ZrPdSi (space group Pnma, no. 62), mobile electrons; r2SCAN with spin–orbit coupling (remark: The undoped crystal's own electrons and holes change the coefficient by 10 μV/K or more up to 10²⁰ per cm³ at 300 K, up to 10²¹ at 600 K and up to 10²¹ at 900 K, and the second set's often at heavier doping and lower temperature too. Those values hang on the overlap, and on giving electrons and holes the same relaxation time. HSE06 gives these bands no gap); Seebeck coefficient at 900 K (doping 1e+18 per cm³) -17 μV/K; Seebeck coefficient at 900 K (doping 1e+19 per cm³) -18 μV/K; Seebeck coefficient at 900 K (doping 1e+20 per cm³) -26 μV/K; Seebeck coefficient at 900 K (doping 1e+21 per cm³) -78 μV/K
cubic BaZrO3, p-type conduction; r2SCAN with spin–orbit coupling; Seebeck coefficient at 900 K (doping 1e+18 per cm³) 861 μV/K; Seebeck coefficient at 900 K (doping 1e+19 per cm³) 663 μV/K; Seebeck coefficient at 900 K (doping 1e+20 per cm³) 465 μV/K; Seebeck coefficient at 900 K (doping 1e+21 per cm³) 268 μV/K
scheelite-type BaWO4, p-type conduction; HSE06 with spin–orbit coupling; Seebeck coefficient at 900 K (doping 1e+18 per cm³) 864 μV/K; Seebeck coefficient at 900 K (doping 1e+19 per cm³) 666 μV/K; Seebeck coefficient at 900 K (doping 1e+20 per cm³) 468 μV/K; Seebeck coefficient at 900 K (doping 1e+21 per cm³) 270 μV/K
Mg2AsPO7 (space group Cm, no. 8), mobile electrons; r2SCAN with spin–orbit coupling; Seebeck coefficient at 900 K (doping 1e+18 per cm³) -552 μV/K; Seebeck coefficient at 900 K (doping 1e+19 per cm³) -355 μV/K; Seebeck coefficient at 900 K (doping 1e+20 per cm³) -170 μV/K
Pb5Zr3Ti2O15 (space group Cmm2), holes; r2SCAN with spin–orbit coupling; Seebeck coefficient at 900 K (doping 1e+18 per cm³) 641 μV/K; Seebeck coefficient at 900 K (doping 1e+19 per cm³) 444 μV/K; Seebeck coefficient at 900 K (doping 1e+20 per cm³) 251 μV/K; Seebeck coefficient at 900 K (doping 1e+21 per cm³) 98 μV/K
C8H5N4NaO4 (space group P-1, no. 2), mobile electrons; HSE06 with spin–orbit coupling (remark: The electrons are so heavy that they may hop rather than move in bands, which the calculation assumes); Seebeck coefficient at 900 K (doping 1e+18 per cm³) -739 μV/K; Seebeck coefficient at 900 K (doping 1e+19 per cm³) -540 μV/K; Seebeck coefficient at 900 K (doping 1e+20 per cm³) -341 μV/K; Seebeck coefficient at 900 K (doping 1e+21 per cm³) -135 μV/K
ordered Hf0.75Zr0.25O2 (space group P-1, no. 2), p-type conduction; r2SCAN with spin–orbit coupling; Seebeck coefficient at 900 K (doping 1e+18 per cm³) 790 μV/K; Seebeck coefficient at 900 K (doping 1e+19 per cm³) 592 μV/K; Seebeck coefficient at 900 K (doping 1e+20 per cm³) 393 μV/K; Seebeck coefficient at 900 K (doping 1e+21 per cm³) 196 μV/K
TlPd3O4 (space group Fm-3m, no. 225), mobile electrons; HSE06 with spin–orbit coupling; Seebeck coefficient at 900 K (doping 1e+18 per cm³) -581 μV/K; Seebeck coefficient at 900 K (doping 1e+19 per cm³) -384 μV/K; Seebeck coefficient at 900 K (doping 1e+20 per cm³) -197 μV/K; Seebeck coefficient at 900 K (doping 1e+21 per cm³) -69 μV/K
Sr3B2N4 (space group Pm-3m, no. 221), mobile electrons; r2SCAN with spin–orbit coupling; Seebeck coefficient at 900 K (doping 1e+18 per cm³) -518 μV/K; Seebeck coefficient at 900 K (doping 1e+19 per cm³) -322 μV/K; Seebeck coefficient at 900 K (doping 1e+20 per cm³) -144 μV/K
La2H5 (space group I41/amd, no. 141), mobile electrons; r2SCAN with spin–orbit coupling (remark: The undoped crystal's own electrons and holes change the coefficient by 10 μV/K or more up to 10²¹ per cm³ at 300 K, up to 10²¹ at 600 K and up to 10²¹ at 900 K, and the second set's often at heavier doping and lower temperature too. Those values hang on the overlap, and on giving electrons and holes the same relaxation time. r2SCAN can close a real gap. HSE06 gives these bands no gap); Seebeck coefficient at 900 K (doping 1e+18 per cm³) -15 μV/K; Seebeck coefficient at 900 K (doping 1e+19 per cm³) -15 μV/K; Seebeck coefficient at 900 K (doping 1e+20 per cm³) -15 μV/K; Seebeck coefficient at 900 K (doping 1e+21 per cm³) -18 μV/K
Li2O2 (space group P-62m, no. 189), mobile electrons; r2SCAN with spin–orbit coupling; Seebeck coefficient at 900 K (doping 1e+18 per cm³) -821 μV/K; Seebeck coefficient at 900 K (doping 1e+19 per cm³) -623 μV/K; Seebeck coefficient at 900 K (doping 1e+20 per cm³) -425 μV/K; Seebeck coefficient at 900 K (doping 1e+21 per cm³) -233 μV/K
BiTa3O9 (space group P21/m, no. 11), p-type conduction; HSE06 with spin–orbit coupling; Seebeck coefficient at 900 K (doping 1e+18 per cm³) 756 μV/K; Seebeck coefficient at 900 K (doping 1e+19 per cm³) 558 μV/K; Seebeck coefficient at 900 K (doping 1e+20 per cm³) 360 μV/K; Seebeck coefficient at 900 K (doping 1e+21 per cm³) 164 μV/K
KAl2(PO4)2F·4H2O (space group Pba2, no. 32), p-type conduction; r2SCAN with spin–orbit coupling (remark: The holes are so heavy that they may hop rather than move in bands, which the calculation assumes); Seebeck coefficient at 900 K (doping 1e+18 per cm³) 851 μV/K; Seebeck coefficient at 900 K (doping 1e+19 per cm³) 652 μV/K; Seebeck coefficient at 900 K (doping 1e+20 per cm³) 454 μV/K; Seebeck coefficient at 900 K (doping 1e+21 per cm³) 253 μV/K
CsAlO2 (space group Fd-3m), electrons; r2SCAN with spin–orbit coupling; Seebeck coefficient at 900 K (doping 1e+18 per cm³) -619 μV/K; Seebeck coefficient at 900 K (doping 1e+19 per cm³) -426 μV/K; Seebeck coefficient at 900 K (doping 1e+20 per cm³) -269 μV/K; Seebeck coefficient at 900 K (doping 1e+21 per cm³) -173 μV/K
Ba2ZnO3 (space group C2/c, no. 15), mobile electrons; r2SCAN with spin–orbit coupling; Seebeck coefficient at 900 K (doping 1e+18 per cm³) -526 μV/K; Seebeck coefficient at 900 K (doping 1e+19 per cm³) -330 μV/K; Seebeck coefficient at 900 K (doping 1e+20 per cm³) -150 μV/K
Sr2YTaO6 (space group I4/m, no. 87), p-type conduction; HSE06 with spin–orbit coupling; Seebeck coefficient at 900 K (doping 1e+18 per cm³) 908 μV/K; Seebeck coefficient at 900 K (doping 1e+19 per cm³) 709 μV/K; Seebeck coefficient at 900 K (doping 1e+20 per cm³) 511 μV/K; Seebeck coefficient at 900 K (doping 1e+21 per cm³) 313 μV/K